hybrid DFT (HSE06) run on Hf3Sb (space group Pm-3n) finished: bulk modulus = 116 GPa
DFT (PBEsol) run on LaScV2O8 (space group I-4m2) finished: bulk modulus = 128 GPa
DFT (r2SCAN) run on RhPtZnIn (space group Pmmm) finished: bulk modulus = 180 GPa
r²SCAN+rVV10 run on Bi2Ge2Te5 (space group R3m) finished: bulk modulus = 31 GPa
PET-OMAD-S (machine-learned potential) run on Ba3Sr3S2Se4 (space group C2) finished: bulk modulus = 43 GPa
r²SCAN+rVV10 run on Pb4ZrTi3O12 (space group I4mm) finished: bulk modulus = 107 GPa
DFT (PBEsol) run on Ba2SrCaS4 (space group P2/m) finished: bulk modulus = 51 GPa
r²SCAN+rVV10 run on Ti3TaVO11 (space group P21/m) finished: bulk modulus = 109 GPa